Task: estimate the SevenNet-l3i5 (machine-learned potential) result for CoNbVO6 [P1].
Answer: frequency of the lowest Γ-point optical mode (negative values denote imaginary frequencies) 70.43 cm^-1

Task: estimate the PBEsol result for lithium thioantimonate [P-43m, no. 215].
Answer: frequency of the lowest Γ-point optical mode (negative values denote imaginary frequencies) 113.8 cm^-1 and birefringence (n<sub>e</sub> − n<sub>o</sub>) 0.000

Q: What does PBEsol give for Mg<sub>3</sub>CdZn<sub>4</sub>Te<sub>8</sub> [P3m1, no. 156]?
A: The frequency of the lowest Γ-point optical mode (negative values denote imaginary frequencies) is 16.41 cm^-1.

Q: What does HSE06 give for YTiC [P4/nmm] (on the lattice of YTiO)?
A: The frequency of the lowest Γ-point optical mode (negative values denote imaginary frequencies) is 116.1 cm^-1.

Task: estimate the PBEsol result for Nb<sub>2</sub>WTiSi<sub>4</sub> [Pmm2, no. 25].
Answer: frequency of the lowest Γ-point optical mode (negative values denote imaginary frequencies) 44.74 cm^-1

Q: What does r2SCAN give for PtNi<sub>5</sub> [P-6m2, no. 187] (ε<sub>biax</sub> = -0.75% in the (0001) plane) (remark: doubtful: the run may have ended in a false, metastable or unconverged electronic or spin state)?
A: The frequency of the lowest Γ-point optical mode (negative values denote imaginary frequencies) is -309.0 cm^-1.

Task: estimate the PBEsol result for BaMg3La2 [P4/mmm] (-1.5% uniaxial strain along [110]).
Answer: frequency of the lowest Γ-point optical mode (negative values denote imaginary frequencies) 59.60 cm^-1

Task: estimate the vdW-DF-cx result for Ti<sub>2</sub>SSe<sub>3</sub> [P-3m1, no. 164].
Answer: frequency of the lowest Γ-point optical mode (negative values denote imaginary frequencies) 87.71 cm^-1

Task: estimate the r2SCAN result for Ge2Se3S [Fmm2].
Answer: frequency of the lowest Γ-point optical mode (negative values denote imaginary frequencies) -89.53 cm^-1

Q: What does r2SCAN give for LuPb [Cmcm, no. 63] (lattice parameters set to ScPb values)?
A: The frequency of the lowest Γ-point optical mode (negative values denote imaginary frequencies) is 39.52 cm^-1.

Task: estimate the HSE06 result for Ba<sub>2</sub>OsBiO<sub>6</sub> [R-3, no. 148] (pressure: 6 GPa) (remark: not the ground state).
Answer: frequency of the lowest Γ-point optical mode (negative values denote imaginary frequencies) 39.26 cm^-1

Task: estimate the r2SCAN result for Cu3Au-type PtCu<sub>3</sub> (+1% strain applied along the [110] axis).
Answer: frequency of the lowest Γ-point optical mode (negative values denote imaginary frequencies) 135.9 cm^-1